First-principles data

## γ-Sr2GeSe4, neutral point defect V_Ge, Ge-rich
r2SCAN+rVV10 results
remark: ends as Se on Ge's site beside a vacancy of Se
change of net moment: 0.0 μB

## Sc2NiPtC (P4/mmm), neutral point defect V_Sc, Sc-rich
r2SCAN results
remark: ends as Pt on Sc's site beside a vacancy of Pt
change of net moment: 0.0 μB

## Rb4CdCl6 (R-3c), neutral point defect V_Cd, Cd-rich
r2SCAN+rVV10 results
remark: ends as Cl on Cd's site beside a vacancy of Cl
change of net moment: 0.0 μB

## SrBiS2F (P4/nmm), neutral point defect V_Sr, Sr-rich
r2SCAN+rVV10 results
remark: ends as another defect, in which one Bi atom has moved into the empty site
change of net moment: 0.0 μB